Calculated properties

Ba9In3O2 (space group P-3m1) / r2SCAN meta-GGA / magnetisation 0.050 T / spin polarisation at Fermi level -37 %
Mo3S3SeTe2 (space group Cm), sheet, 1 layer / HSE06+BSE / binding energy of the lowest direct exciton 0.481 eV / energy of the lowest bright exciton 1.555 eV
Ag2P2O7 (space group C2/m), (11-1) surface, ending in O over O / r2SCAN meta-GGA / outer atoms move out from slab middle (O) -0.65 Å
orthorhombic PbSn3TeSe3 (space group Amm2) / PET-OMAD-S (machine-learned potential) / volume 28 Å³ per atom
trigonal TaMoC (space group P3m1) / r2SCAN meta-GGA / wavelength (dip in reflectance) 480 nm / reflectance (dip in reflectance) 47 %
skutterudite iridium triantimonide / r2SCAN shifted to the HSE06 gap / refractive index at long wavelengths 4.19 / electronic permittivity 17.5 / refractive index at 589 nm 5.36 / onset of direct absorption at 1 per μm 0.78 eV / calculated onset above band gap 0.10 eV / onset of direct absorption at 10 per μm 1.92 eV
tetragonal CaPd2P2 (space group P4/mmm) / r2SCAN meta-GGA / reflectance (450 nm) 37 % / reflectance (550 nm) 41 % / reflectance (633 nm) 43 % / reflectance (650 nm) 44 %
hexagonal ScCu3Zn2 (space group P63/mmc) / r2SCAN meta-GGA / shear modulus 37.7 GPa / Young's modulus 102 GPa / Poisson ratio 0.35 / density 7.14 g/cm³ / hydrostatic bulk modulus 113 GPa / universal anisotropy index 0.28
zircon-type gadolinium orthovanadate / HSE06 hybrid DFT / electronic permittivity 3.83 / refractive index 1.96 / birefringence 0.183 / reflectance below the gap 0.105 / electronic polarisability 9.56 Å³ per formula unit
Cs2(O2)Cl (space group C2/m) / r2SCAN+rVV10 / energy of formation -1.5 eV per atom
CsUOsO6 (space group Imma) / HSE06 hybrid DFT / calculated band gap 1.7 eV
cubic Cu2MoO4 (space group Fd-3m) / r2SCAN meta-GGA / volume 11 Å³ per atom
crystalline MoN electrode on a-ZrO2 / r2SCAN with HSE06 band edges (remark: a learned potential made the glass; doubtful) / hole barrier 3.663 eV
trigonal KZnInF6 (space group P-31c) / r2SCAN meta-GGA / field gradient Vzz (K) -0.89 ×10²¹ V/m² / field gradient's asymmetry (K) 0.00 / quadrupole coupling size (K) 1.29 MHz / highest NQR line (K) 0.646 MHz / field gradient Vzz (Zn) 0.90 ×10²¹ V/m² / field gradient's asymmetry (Zn) 0.00
monoclinic La3CoAl (space group C2/m) / r2SCAN meta-GGA / field gradient Vzz (Co) -11.4 ×10²¹ V/m² / field gradient's asymmetry (Co) 0.54 / quadrupole coupling size (Co) 116 MHz / highest NQR line (Co) 24.0 MHz / field gradient Vzz (Al) 1.31 ×10²¹ V/m² / field gradient's asymmetry (Al) 0.78
tetragonal Pd3Si (space group I-4) / r2SCAN meta-GGA / colour CIELAB (L*) 78 / colour CIELAB (a*) 1 / colour CIELAB (b*) 5 / colour CIELAB (C*) 5
Ba3SrZn (space group P21/m) / r2SCAN meta-GGA / nearest neighbours (Zn–Zn) 2.49 Å / nearest neighbours (Ba–Zn) 3.45 Å / nearest neighbours (Ba–Sr) 4.22 Å
trigonal Sn2HfS3Se3 (space group P3m1) / HSE06+D3(BJ) / calculated band gap 1.4 eV
monoclinic Y2AuSn2 (space group C2/m) / r2SCAN meta-GGA / nearest neighbours (Au–Sn) 2.74 Å / nearest neighbours (Y–Sn) 3.09 Å
Ga2TaSbO8 (space group Cmmm) / r2SCAN meta-GGA / highest phonon frequency 847 cm-1 / mean phonon frequency 389 cm-1 / Debye temperature of the mean phonon frequency 746 K / widest phonon gap 0 cm-1 / zero point energy 72.4 meV/atom / isochoric specific heat at 298 K 0.386 J/(g K)
IrCo2PdGa4 (space group C2/m), R-3m order / GGA-PBEsol / density of states within about 0.4 eV of the Fermi level 0.518 states/eV per atom / spin polarisation near the Fermi level -5.26 % / largest spin moment on one atom 0.681 μB
rhombohedral Sc2InSe (space group R3m) / r2SCAN meta-GGA / elastic constant (C11) 115 GPa / elastic constant (C12) 41.3 GPa / elastic constant (C13) 54.5 GPa / elastic constant (C33) 127 GPa / elastic constant (C44) 49.4 GPa / elastic constant (C14) -5.8 GPa
tetragonal LaOF (space group P4/nmm) / r2SCAN shifted to the HSE06 gap / refractive index at 589 nm (across c) 1.84 / refractive index at 589 nm (along c) 1.79
trigonal AgNiAuF6 (space group P-31c), absolute temperature 300 K / r2SCAN+U / lattice thermal conductivity (a) 1.9 W/(m K) / lattice thermal conductivity (b) 1.9 W/(m K) / lattice thermal conductivity (c) 1.1 W/(m K)